Q: What does DFT (r2SCAN) give for NbFeRhPt in No. 47?
A: The net magnetic moment is 0.47 μB/atom.

Q: What does r²SCAN+U give for SrCa7Mn5Ti3O23 in P1?
A: The net magnetic moment is 0.44 μB/atom.

Task: estimate the DFT (r2SCAN) result for Co2TlO3 in P-1.
Answer: net magnetic moment 0.78 μB/atom

Q: What does DFT (r2SCAN) give for BaNi2Cu2Au2ZnSn2 in Cmmm?
A: The net magnetic moment is 0.00 μB/atom.

Q: What does DFT (r2SCAN) give for Ac2Fe2Si2C in C2/m?
A: The net magnetic moment is 0.00 μB/atom.

Task: estimate the r²SCAN+U result for perovskite potassium vanadium trifluoride.
Answer: net magnetic moment 0.00 μB/atom

Task: estimate the DFT (r2SCAN) result for Ba$_2$RuCdO$_6$ in No. 225.
Answer: net magnetic moment 0.20 μB/atom

Q: What does hybrid DFT (HSE06) give for MnPdO$_4$ in No. 18?
A: The net magnetic moment is 0.00 μB/atom.

Q: What does DFT (r2SCAN) give for Ti$_2$ZnSb$_3$ in No. 12?
A: The net magnetic moment is 0.00 μB/atom.

Q: What does DFT (r2SCAN) give for Ni6GeTe2 in I4mm?
A: The net magnetic moment is 0.03 μB/atom.

Task: estimate the DFT (r2SCAN) result for KTmO$_2$ in No. 166 (remark: 4f moments left out).
Answer: net magnetic moment 0.00 μB/atom

Task: estimate the DFT-LDA result for CrVO4-type PVO$_4$ (spins 90° spiral).
Answer: net magnetic moment 0.00 μB/atom

Q: What does r²SCAN+U give for Zn$_2$NiO$_4$ in No. 91?
A: The net magnetic moment is 0.00 μB/atom.

Task: estimate the DFT (r2SCAN) result for NbSiO$_4$ in No. 1.
Answer: net magnetic moment 0.00 μB/atom

Q: What does DFT (r2SCAN) give for Pt$_2$NiAgCo$_8$ in No. 10 (+2% uniaxial strain along [010], other dimensions held)?
A: The net magnetic moment is 1.42 μB/atom.

Task: estimate the DFT (r2SCAN) result for NbW$_9$ in No. 2.
Answer: net magnetic moment 0.00 μB/atom

Q: What does r²SCAN+rVV10 give for C$_{12}$H$_{20}$CoN$_{10}$O$_6$ in No. 2?
A: The net magnetic moment is 0.06 μB/atom.

Q: What does r²SCAN+U+rVV10 give for CuCoCl$_3$ in No. 12?
A: The net magnetic moment is 0.00 μB/atom.

Q: What does DFT (r2SCAN) give for Ti$_6$CuAl$_5$ in No. 65?
A: The net magnetic moment is 0.00 μB/atom.

Q: What does hybrid DFT (HSE06) give for Ti$_2$Cu$_3$ in No. 129 (+3.6% biaxial strain in the (001) plane)?
A: The net magnetic moment is 0.08 μB/atom.

Task: estimate the r²SCAN+rVV10 result for Ta$_7$Te$_{12}$ in No. 12.
Answer: net magnetic moment 0.03 μB/atom

Task: estimate the r²SCAN+rVV10 result for Fr$_4$RhO$_4$ in No. 12.
Answer: net magnetic moment 0.00 μB/atom

Task: estimate the r²SCAN+U result for Li$_3$Ca$_2$MoO$_6$ in No. 12.
Answer: net magnetic moment 0.00 μB/atom

Task: estimate the r²SCAN+rVV10 result for Pb$_2$YUS$_6$ in No. 146.
Answer: net magnetic moment 0.00 μB/atom